DFT results

## vacancy-ordered double perovskite HfCs<sub>2</sub>I<sub>6</sub> (111) surface, outermost layer CsI<sub>3</sub>, subsurface Hf, from the bulk band edges
r2SCAN+rVV10 results
E<sub>vac</sub> − E<sub>VBM</sub>: 5.75 eV

## defect-spinel Al<sub>2</sub>S<sub>3</sub>, at 300 K
r2SCAN results
phonon frequency below which 50% of the heat is carried: 64 cm^-1
phonon frequency below which 90% of the heat is carried: 173 cm^-1

## TlMnCl<sub>4</sub> (thallium manganese chloride) (space group No. 66)
r2SCAN+U+rVV10 results
hull distance: 156 meV atom⁻¹
D<sub>calc</sub>: 3.06 g cm⁻³
heat of formation with spin-orbit effects included: -1.123 eV atom⁻¹

## Fe-Rh-Pd-Al compound FeRh<sub>3</sub>PdAl<sub>5</sub> (space group No. 99)
r2SCAN results
net magnetization: 0.00 μ_B/atom

## Sr-Pd-Ag compound Sr<sub>2</sub>Pd<sub>2</sub>Ag (space group No. 15)
HSE06 results
V/N: 24.9 Å^3/atom

## Cu<sub>2</sub>MgMnS<sub>4</sub> (copper magnesium manganese sulfide) (space group No. 121)
r2SCAN results
D(E<sub>F</sub>): 0.33 per eV per atom

## I-42d CuInS<sub>2</sub>(110)/Pm-3m LaAlO<sub>3</sub>(110) interface
r2SCAN+rVV10 results
work of separation: 1.28 J m⁻²
shortest nearest-neighbor distance across the interface: 2.26 Å
interface dipole Δ: 0.748 eV

## MnTl<sub>3</sub>Sb<sub>2</sub>S<sub>6</sub> (space group No. 2)
r2SCAN results
shortest Mn–S bond length: 2.37 Å
shortest Sb–S bond length: 2.53 Å
shortest Tl–S bond length: 2.95 Å

## Pt-Cu-Zn compound Pt<sub>2</sub>CuZn<sub>8</sub> (space group No. 71)
r2SCAN results
avg. Bader charge (Pt): -1.18 e
avg. Bader charge (Cu): -0.15 e
avg. Bader charge (Zn): 0.31 e

## Ti-Mn-Co compound TiMnCo<sub>4</sub> (space group No. 216), +3% biaxial strain in the (001) plane
r2SCAN results
remark: doubtful
net magnetization: 1.55 μ_B/atom

## Pa<sub>2</sub>SeCl<sub>8</sub> (space group No. 12)
r2SCAN+rVV10 shifted to the HSE06 gap results
RI (long-wavelength limit): 1.95
optical dielectric constant: 3.81
real part of the complex refractive index at 589 nm: 2.10
static electronic birefringence: 0.253
birefringence at 589 nm: 0.451
threshold energy for direct absorption of 1 per micrometer: 2.72 eV

## Ba-Rh-Au compound Ba<sub>8</sub>RhAu<sub>4</sub> (space group No. 166)
r2SCAN results
formation energy from the elements: -0.53 eV atom⁻¹

## (NH<sub>4</sub>)<sub>2</sub>Be<sub>2</sub>NiF<sub>8</sub>·6H<sub>2</sub>O (space group No. 14)
HSE06 results
calculated direct gap E<sub>g</sub>^dir: 6.65 eV

## Al<sub>2</sub>SrGeO<sub>6</sub> (space group No. 15), v<sub>O</sub>, site 8f at 0.14 0.21 0.7, in the growth that favours it most
r2SCAN with HSE06 band edges results
remark: further charges may be stable
E<sub>form</sub> (E<sub>F</sub> at midgap): 1.32 eV

## BaTe<sub>3</sub> (barium telluride) (space group No. 113)
r2SCAN results
LTC in the direction of easiest heat flow at 300 K from the phonon Boltzmann equation at the r2SCAN level: 0.69 W/m-K

## GaAl2N3 (space group P31m), neutral N vacancy (next to 4 Al), 36-atom cell
r2SCAN results
total magnetic moment per cell: 0.998 μB
largest on-site spin moment: 0.053 μB

## HfNi<sub>5</sub>Si (hafnium nickel silicide) (space group No. 123)
r2SCAN results
V/N: 12.4 Å^3/atom

## La3NS3 (space group Pnma)
r2SCAN + spin-orbit coupling results
undoped electrical conductivity over relaxation time along the a axis at 900 K: 0.00033 ×10¹⁸ per Ω m s
b-axis electrical conductivity per relaxation time σ/τ of the undoped material at 900 K: 0.00049 ×10¹⁸ per Ω m s
σ<sub>cc</sub>/τ at zero doping and T = 900 K: 0.00032 ×10¹⁸ per Ω m s

## Pa-3 MgSe<sub>2</sub>(100)/P4<sub>2</sub>/mnm MgH<sub>2</sub>(100) interface
r2SCAN+rVV10 results
work of separation: 0.72 J m⁻²
shortest nearest-neighbor distance across the interface: 1.98 Å
interface dipole Δ: 0.60 eV

## BaAu<sub>2</sub>SnSe<sub>4</sub> (barium gold tin selenide) (space group No. 23)
r2SCAN and r2SCAN+rVV10 results
total (electronic + ionic) dielectric constant: 12.8

## SrCaGe (strontium calcium germanide) (space group No. 62)
r2SCAN results
upper limit of the phonon spectrum: 212 cm^-1
maximum longitudinal phonon frequency at the Gamma point: 209 cm^-1
arithmetic mean of the phonon frequencies: 126 cm^-1
Debye temperature from the first moment of the phonon density of states: 241 K
largest gap in the phonon spectrum: 10 cm^-1
zero-point energy (ZPE): 23.4 meV atom⁻¹

## PrRbHP<sub>3</sub>O<sub>10</sub> (space group No. 2)
r2SCAN results
electron occupation of the 4p subshell per rubidium atom: 6.0
DOS-weighted average of E − E<sub>VBM</sub> over occupied Rb 4p states: -8.02 eV
electron occupation of the 5d subshell per praseodymium atom: 1.1
DOS-weighted average of E − E<sub>VBM</sub> over occupied Pr 5d states: -3.26 eV
electron occupation of the 1s subshell per hydrogen atom: 0.4
DOS-weighted average of E − E<sub>VBM</sub> over occupied H 1s states: -7.24 eV

## HgZn<sub>2</sub>O<sub>3</sub> (mercury zinc oxide) (space group No. 189)
r2SCAN+rVV10 results
net magnetization: 0.00 μ_B/atom

## Be<sub>3</sub>Zn<sub>2</sub>Te<sub>5</sub> (beryllium zinc telluride) (space group No. 160)
r2SCAN results
lowest optical phonon frequency at Γ (imaginary shown as negative): 36.45 cm^-1
average ε<sub>∞</sub>: 7.231
directionally averaged long-wavelength refractive index: 2.689
birefringence Δn (n<sub>e</sub> − n<sub>o</sub>): 0.014